Calculations on RhSeBr (space group C2/m) with r²SCAN+rVV10 shifted to the HSE06 gap yield a calculated absorption edge offset above E_g of 0.25 eV, a direct absorption edge (α = 10 μm⁻¹) of 2.36 eV, a linear absorption coefficient (direct transitions, 589 nm) of 4.2 per μm and an ideal solar cell efficiency for a 0.5 μm thick absorber with direct absorption only of 21.0 %.